formula; space group; theory; orbital-resolved DOS at EF for Sn 5s (eV⁻¹ per Sn atom); orbital-resolved DOS at EF for Sn 5p (eV⁻¹ per Sn atom); orbital-resolved DOS at EF for Bi 6s (eV⁻¹ per Bi atom); orbital-resolved DOS at EF for Bi 6p (eV⁻¹ per Bi atom)
BiSn; No. 69; r2SCAN+rVV10; 0.086; 0.35; 0.042; 0.42